Simulation summary

## (112̄4) AgSrSb surface (space group P6₃/mmc, hexagonal)
r2SCAN meta-GGA results
surface energy σ: 0.67 J m-2